Computed values

## Nb2RuAl3 in P63/mmc
DFT-r2SCAN results
unit cell volume: 185.4 Å³
number of atoms in the cell: 12

## Mg3BN3 in P4/mmm
DFT-HSE06 results
unit cell volume (Z = 1): 74.37 Å³

## Li₃NbO₄ in #2
r2SCAN+rVV10 results
unit cell volume: 169.9 Å³
number of formula units Z: 2
volume per atom: 10.62 Å³

## Pb₂Zr₇O₁₆ in #148
DFT-PBEsol results
unit cell volume (hexagonal axes, Z = 3): 955.1 Å³

## AsGaAl2N4 in Pm
MACE-MPA-0 (machine-learned potential) results
unit cell volume (8 atoms): 97.95 Å³

## LaNi₃PtIn₆ in #38
DFT-PBEsol results
unit cell volume (Z = 2): 417.0 Å³
volume per atom: 18.96 Å³

## HfVN₂ in #123
r2SCAN+D3(BJ) results
unit cell volume (Z = 1): 40.86 Å³
volume per atom: 10.22 Å³

## Y2Sc3N5 in C2/m
DFT-PBEsol results
unit cell volume (Z = 2): 249.0 Å³

## Sr₂Ni₂Si₅Ge in #38
DFT-HSE06 results
unit cell volume: 344.6 Å³
number of formula units Z: 2
volume per atom: 17.23 Å³

## YRh₂Si₂ in #139
DFT-PBE results
unit cell volume (10 atoms): 165.7 Å³

## MoGeSi in #129
r2SCAN+rVV10 results
unit cell volume: 84.66 Å³
number of atoms in the cell: 6
volume per atom: 14.11 Å³

## Bi₁₂RhTa₂ReO₂₈ in #1
DFT-HSE06 results
unit cell volume (Z = 1): 660.9 Å³
volume per atom: 15.02 Å³

## Nb₄Si₂CN in #164
PET-MAD-S 1.6 (machine-learned potential) results
unit cell volume: 110.2 Å³
number of formula units Z: 1

## Ga₂SbPAs₂ in #119
PET-OMat-S (machine-learned potential) results
unit cell volume: 312.6 Å³
number of formula units Z: 2

## Ba₂HfS₂Se₂ in #139
DFT-r2SCAN results
unit cell volume: 404.8 Å³
number of formula units Z: 2

## LiSbTe₂ in #166
DFT-PBEsol results
unit cell volume (hexagonal axes): 328.4 Å³
number of formula units Z: 3

## TiW in #65
DFT-PBE results
unit cell volume: 64.68 Å³
number of formula units Z: 2

## ordered Zr₀.₅Ti₀.₅N in #123
PET-OMat-S (machine-learned potential) results
unit cell volume (4 atoms): 44.09 Å³

## NbAg3 in P4/nmm
r2SCAN-L results
unit cell volume: 144.8 Å³
number of formula units Z: 2

## NpPd₂Si₂ in #139
DFT-PBEsol results
remark: not the ground state
unit cell volume (Z = 2): 165.1 Å³

## Hf₃CoNi₂Si₃ in #156
DFT-PBEsol results
unit cell volume (Z = 1): 143.4 Å³

## LiB₂CN in #51
r2SCAN+rVV10 results
unit cell volume: 85.20 Å³
number of atoms in the cell: 10

## In₃Al₂Sb₃As₂ in #8
SevenNet-0+D3(BJ) (machine-learned potential) results
unit cell volume: 593.1 Å³
number of atoms in the cell: 20
volume per atom: 29.65 Å³

## NiAs-type MnSb
r2SCAN+rVV10 results
unit cell volume: 84.72 Å³
number of atoms in the cell: 4

## SrCaTe2 in P4/mmm
DFT-r2SCAN results
unit cell volume: 141.3 Å³
number of atoms in the cell: 4

## Mg2PbS3 in P-3m1
DFT-HSE06 results
unit cell volume (Z = 1): 122.5 Å³

## Ca2Ag6AlGa3 in P-6m2
DFT-PBEsol results
unit cell volume: 231.5 Å³
number of atoms in the cell: 12
volume per atom: 19.29 Å³

## Li₂CuBr₄ in #12
DFT-r2SCAN results
unit cell volume: 324.0 Å³
number of atoms in the cell: 14

## Ga4AlP4Sb in Cm
MACE-MPA-0+D3(BJ) (machine-learned potential) results
unit cell volume: 432.9 Å³
number of formula units Z: 2
volume per atom: 21.65 Å³

## CuZn₃O₄ in #156
DFT-PBEsol results
unit cell volume: 93.42 Å³
number of atoms in the cell: 8

## SnGe₆C in #160
DFT (LDA) results
unit cell volume (hexagonal axes): 482.8 Å³
number of atoms in the cell: 24

## Ti₅SnGa₂O₂ in #38
HSE12s results
unit cell volume: 292.8 Å³
number of formula units Z: 2